Simulation summary

| formula | method | remark | pressure [GPa] |
|---|---|---|---|
| amorphous Si$_{70}$C$_{17}$B$_{13}$ (mass density 2.531 g cm⁻³) | r²SCAN+rVV10 | a learned potential made the glass | -0.8 |